{"compound": "ZrNi₂Si₃", "space_group": "I4/mmm", "method": "DFT-PBEsol", "unit cell volume (Z = 4) [Å³]": 330.9}
{"compound": "In₃GaP₄", "space_group": "R3m", "method": "GFN1-xTB (tight binding)", "unit cell volume (hexagonal axes) [Å³]": 607.6, "number of formula units Z": 3, "volume per atom [Å³]": 25.32}